According to DSH+SOC, Hf2 N4 Zr1 in C2/m has a calculated band gap of 1.98 eV.

At the HSE06 level, Br1 Cd1 I5 In1 Tl1 in P1 shows a calculated band gap of 2.47 eV.

According to GW (G₀W₀@r2SCAN), chalcopyrite zinc silicon nitride has a calculated band gap of 4.81 eV.

According to r2SCAN, Ga20 Nb1 O48 Sc11 in F222 has a calculated band gap of 1.16 eV.

According to HSE06, Nd2MoO4(SeO3)2 in P-1 (remark: 4f levels left out) has a calculated band gap of 4.52 eV.

At the r2SCAN level, Na3ScCl6 in P21/c shows a calculated band gap of 4.48 eV.

At the HSE06 level, Al2 As5 B1 Ga2 in R3m shows a calculated band gap of 0.83 eV.

At the HSE06 level, C30H44S4 in P-1 shows a calculated band gap of 3.54 eV.

At the PBEsol+DMFT level, Zr2NbWN4 in C2/m shows a calculated band gap of 0.00 eV.

According to r2SCAN, In4 Ni2 Sc3 in P-6 has a calculated band gap of 0.00 eV.

At the r2SCAN+rVV10 level, NH4AlF4 (ammonium tetrafluoroaluminate) in P42/mbc shows a calculated band gap of 7.90 eV.

At the PBEsol level, Ag2CdSiSe2Te2 in Cm shows a calculated band gap of 0.21 eV.

At the HSE06 level, B3 beryllium telluride (+1.5% equibiaxial strain in (111)) shows a calculated band gap of 2.66 eV. As measured, unstrained BeTe (zinc blende, F-43m) has a band gap of 2.8 eV (300 K, indirect, optical reflection).

According to GW (G₀W₀@r2SCAN), Be1 Mg3 Se4 in P-43m has a calculated band gap of 4.45 eV.

At the r2SCAN+U+rVV10 level, FeCl2 in C2/m shows a calculated band gap of 2.59 eV.

At the LDA level, SnHg3S4 in P-43m (-1% biaxial strain in the (001) plane) shows a calculated band gap of 0.30 eV.

According to HSE06, La1 Nb1 O6 Sr2 in P21/c has a calculated band gap of 4.74 eV.

At the LDA level, Al1 O6 Pb1 Sr1 Ta1 in F-43m shows a calculated band gap of 3.36 eV.

At the r2SCAN level, Ru3 Si5 Sm2 in P4/mnc (remark: 4f levels left out) shows a calculated band gap of 0.00 eV.

According to r2SCAN, norbergite (Mg3SiO4F2) has a calculated band gap of 6.12 eV.

At the r2SCAN level, N2 S1 Te2 Y4 in C2/m shows a calculated band gap of 1.17 eV.

According to HSE06, S1 Sc2 Se1 in R3m has a calculated band gap of 0.00 eV.

According to BLYP, Nb1 Ta3 in Immm (under 8 GPa pressure) has a calculated band gap of 0.00 eV.

At the HSE06 level, S3 Sn1 Ti1 in Pnma shows a calculated band gap of 0.82 eV.